Calculated properties

| crystal | space group | system | method | near-Fermi-level density of states (DOS, window half-width ≈ 0.2 eV) [states/eV per atom] |
|---|---|---|---|---|
| Ag₂Cu₃ | I4/mmm, no. 139 | (001) facet, 8.7 Å film | vdW-DF-cx | 0.293 |